Simulation summary

With r²SCAN+U, we obtain for PuAc2Cs2O6 (#12) an other spins edge below the valence band top of 1.05 eV and an other spins edge above the conduction band bottom of 0.79 eV. With r²SCAN+rVV10, we obtain for C22H22N2O6 (P-1) an electron density of states mass of 6.8 m_e, an effective density of conduction states at 300 K of 4.4e+20 per cm³, a distance to the next conduction band of 0.32 eV, a hole mass of 4.9 m_e, a hole density of states mass of 5.1 m_e and an effective density of valence states at 300 K of 2.9e+20 per cm³. Calculations on Fe3Co (Cmcm) with DFT-r2SCAN (remark: metallic, and in good metals electrons carry most of the heat) yield a bulk over shear modulus of 1.94, a longitudinal sound speed of 6.41 km/s, a transverse sound speed of 3.54 km/s, a mean sound speed of 3.95 km/s, a Debye temperature of 522 K and a minimum lattice thermal conductivity of 1.5 W/(m K). With HSE06+SOC, we obtain for p-type conduction in SnSrGeO5 (#15) a Seebeck coefficient at 300 K (doping 1e+18 per cm³) of 712 μV/K, a Seebeck coefficient at 300 K (doping 1e+19 per cm³) of 513 μV/K, a Seebeck coefficient at 300 K (doping 1e+20 per cm³) of 315 μV/K and a Seebeck coefficient at 300 K (doping 1e+21 per cm³) of 123 μV/K. With r²SCAN+rVV10, we obtain for LaPb2NaS4 (#139) (at a temperature of 300 K) a median free path (heat carriers) of 9.8 nm, a median speed (heat carriers) of 1.7 km/s and a median lifetime (heat carriers) of 6.2 ps. With DFT-r2SCAN, we obtain for Rh2CaB2 (#139) a mean Bader basin volume (Ca) of 13.4 Å³, a mean Bader basin volume (Rh) of 17.9 Å³ and a mean Bader basin volume (B) of 12.0 Å³. Calculations on Hf2NiS4 (#8) with r²SCAN+SOC (remark: The undoped crystal's own electrons and holes change the coefficient by 10 μV/K or more up to 10¹⁸ per cm³ at 300 K, up to 10¹⁹ at 600 K and up to 10²⁰ at 900 K, and the second set's often at heavier doping and lower temperature too. Those values, of which some even have their sign reversed, hang on the gap, and on giving electrons and holes the same relaxation time. r2SCAN usually makes a gap too narrow. HSE06 gives these bands a gap of 0.88 eV) yield a undoped Seebeck coefficient with scattering by density of states (300 K) of 422 μV/K, a undoped Seebeck coefficient with scattering by density of states (600 K) of 198 μV/K and a undoped Seebeck coefficient with scattering by density of states (900 K) of 107 μV/K. With r²SCAN+rVV10 shifted to the HSE06 gap, we obtain for CdRbGeAs2 (#2) a refractive index at 589 nm (nearly perpendicular to the bc plane) of 3.43, a refractive index at 589 nm (at 35° from c) of 3.88 and a refractive index at 589 nm (at 18° from b) of 4.26. With r²SCAN+U, we obtain for NiMg3O4(310) (#221) (terminated by Mg2O2 over MgNiO2, from the bulk band edges) a surface electron affinity of 1.4 eV. With PET-MAD-S 1.6 (machine-learned potential), we obtain for Hg5Mg2STe6 (#8) a shear modulus (Hill average) of 13.02 GPa, a Young's modulus (Hill average) of 35.18 GPa, a Poisson's ratio (Hill average) of 0.351, a longitudinal speed of sound in a polycrystal of 2.943 km/s, a transverse speed of sound in a polycrystal of 1.409 km/s and an elastic Debye temperature of 146.4 K. Calculations on LaKS2 (#166) (uniaxially strained by +1.5% along [1-100]) with PBEsol+D3 (remark: without LO-TO splitting) yield a top optical phonon of 240 cm-1. Calculations on BaPo (#225) with Boltzmann equation in r²SCAN yield a share of the lattice thermal conductivity that is tunnelling between modes at 300 K by the Boltzmann equation in r2SCAN of 0.71 %, a ratio of the best direction's lattice thermal conductivity to the worst's at 300 K by the Boltzmann equation in r2SCAN of 1.00, a lattice thermal conductivity in its worst direction at 300 K by the Boltzmann equation in r2SCAN of 5.60 W/(m K), a mean width of the phonons, as a share of their frequency, at 300 K by the Boltzmann equation in r2SCAN of 1.10 % and a mean lattice thermal conductivity in r2SCAN at 300 K of 5.6 W/(m K). Calculations on ordered Sr3.5Ca0.5RhO6 (#155) with DFT-r2SCAN yield an energy above hull of 2 meV/atom, a cohesive energy of 5.26 eV/atom and a density of 5.49 g/cm³. Calculations on RuCoBi2O8 (#65) with r²SCAN+U yield a shear modulus of 75.9 GPa, a Young's modulus of 196 GPa, a Poisson ratio of 0.29, a density of 7.94 g/cm³, a hydrostatic bulk modulus of 155 GPa and a universal anisotropy index of 1.5. With DFT-HSE06, we obtain for WSrO4 (#13) a theoretical band gap of 4.7 eV. Calculations on holes in Ge4Se3S (P-1) with HSE06+SOC yield a highest power factor over relaxation time (with a coefficient of at least 100 microvolt per K, 300 K) of 12 ×10¹⁰ W/(m K² s).